Computed values

With r²SCAN, we obtain for a B1 C2 Y2(1 0 5) slab in #139 a surface energy σ of 1.7 J/m^2.
With AM05, we obtain for the (110) surface of Ba5CaMg4 in P4/mmm (12.2 Å film) (remark: doubtful: it includes the strain energy of another functional's geometry) a surface energy σ of 0.6 J/m^2.
Calculations on an Al6 Fe5 Ni1(0 1 0) slab in #65 (film thickness 18.1 Å) with EAM (force field) yield a surface energy σ of 1.2 J/m^2.
With HSE, we obtain for an Al6 Ni1(10-10) slab in #148 (film thickness 10.5 Å) (remark: doubtful: it includes the strain energy of another functional's geometry) a surface energy σ of 1.0 J/m^2.
With r²SCAN, we obtain for the (11-20) surface of Sr4Zr2GeSiO12 in R-3 a surface energy σ of 1.5 J/m^2.
Calculations on an Ag1 B1 S2(1 3 -1) slab in #15 (S-terminated, with B beneath) with r2SCAN+rVV10 yield a surface energy σ of 0.3 J/m^2.
Calculations on a ZnSc<sub>2</sub>S<sub>4</sub> thiospinel(2 1 0) slab with r²SCAN yield a surface energy σ of 0.8 J/m^2.
With r2SCAN+U, we obtain for a Cr1 Cs1 O7 P2(1 0 0) slab in #14 (O-terminated, with O beneath) a surface energy σ of 0.6 J/m^2.
Calculations on a Ca2 Cu1 La1(1 1 0) slab in #99 (film thickness 7.6 Å) with HISS+SOC (remark: doubtful: it includes the strain energy of another functional's geometry) yield a surface energy σ of 0.6 J/m^2.
Calculations on the (100) surface of BaBi2S4 in Cmcm (ending in BaBi2S4 over BaBi2S4) with r2SCAN+rVV10 yield a surface energy σ of 0.7 J/m^2.
Calculations on a Fr1 Li1 Po2 Zn1(1 0 0) slab in #119 (film thickness 4.6 Å) with r²SCAN yield a surface energy σ of 0.2 J/m^2.
Calculations on a Cr8 Ru1(1 1 0) slab in #139 (film thickness 12.1 Å) with MACE-MPA-0 (machine-learned potential) yield a surface energy σ of 3.0 J/m^2.
With r²SCAN, we obtain for a La2 O4 Sr1(0 0 1) slab in #62 a surface energy σ of 0.7 J/m^2.
Calculations on a Co1 Ge1 Hf1(0 0 1) slab in #62 (Co-terminated, with Ge beneath) with r²SCAN yield a surface energy σ of 2.1 J/m^2.
Calculations on a Pb3 Se4(0001) slab in #166 with r2SCAN+rVV10 yield a surface energy σ of 0.2 J/m^2.
Calculations on an As2 Sr3(01-12) slab in #167 with r²SCAN yield a surface energy σ of 0.5 J/m^2.
Calculations on an Al1 P5 Sc4(0 0 1) slab in #87 with r²SCAN yield a surface energy σ of 0.7 J/m^2.
Calculations on a spinel ZnGa<sub>2</sub>O<sub>4</sub>(1 1 0) slab (terminated by a half layer of O, with a half layer of Ga, a half layer of O and ZnGaO<sub>2</sub> beneath) with r²SCAN yield a surface energy σ of 1.8 J/m^2.
Calculations on the (021) surface of Cu3In in Pmmn with r²SCAN yield a surface energy σ of 1.1 J/m^2.
Calculations on a Ca2 N3 V1(0 0 1) slab in #15 (N-terminated, with Ca beneath) with r²SCAN yield a surface energy σ of 1.2 J/m^2.
Calculations on an Al2 B6 Sc1(0001) slab in #191 with r2SCAN+rVV10 yield a surface energy σ of 1.9 J/m^2.
With r²SCAN, we obtain for a Fe5 Pt1(1 3 1) slab in #65 a surface energy σ of 2.4 J/m^2.
Calculations on an Al4 Ir5 Zn1(1 0 1) slab in #123 (film thickness 11.7 Å) with GGA-PBEsol yield a surface energy σ of 3.0 J/m^2.
Calculations on the (11-3) surface of Ca2InTaO6 in P21/c with r2SCAN+rVV10 yield a surface energy σ of 1.6 J/m^2.
Calculations on a Nb2 Ru1(0 0 1) slab in #139 (film thickness 4.8 Å) with optB88-vdW (remark: doubtful: it includes the strain energy of another functional's geometry) yield a surface energy σ of 3.1 J/m^2.
Calculations on a Cu3Au-type Pt<sub>3</sub>Sn(1 1 1) slab with GGA-PBEsol yield a surface energy σ of 1.5 J/m^2.
With r²SCAN, we obtain for an Al4 Cu1 In1 S8(01-15) slab in #160 (remark: may be polar) a surface energy σ of 0.6 J/m^2.
With r2SCAN+rVV10, we obtain for the (10-13) surface of CsRhTe2 in P63/mmc (remark: may be polar) a surface energy σ of 0.5 J/m^2.
Calculations on the (001) surface of CaMgPb in P4/nmm with r²SCAN yield a surface energy σ of 0.5 J/m^2.
Calculations on a Cd4 Hg1 S3 Se2(0 1 0) slab in #44 (film thickness 10.5 Å) with GGA-PBEsol yield a surface energy σ of 0.3 J/m^2.
With r²SCAN, we obtain for a Rh1 Ru3(10-10) slab in #194 a surface energy σ of 2.9 J/m^2.
Calculations on the (011) surface of Li3NbO4 in P2/c (ending in Li2O over O) with r²SCAN yield a surface energy σ of 0.8 J/m^2.